First-principles data

With ensemble Monte Carlo (on r²SCAN's valleys corrected by HSE06), we obtain for GaAl2P3 [Cc] a drift velocity of electrons at 100 kV/cm of 1.30 10⁷ cm/s.